Simulation summary

| crystal | space group | case | functional | lowest zone-center optical phonon frequency (negative if imaginary) [cm^-1] |
|---|---|---|---|---|
| Ta-Nb compound Ta4Nb3 | P6/mmm | biaxially strained by -3.6% in the (0001) plane, cell otherwise fixed | PBEsol | 93.48 |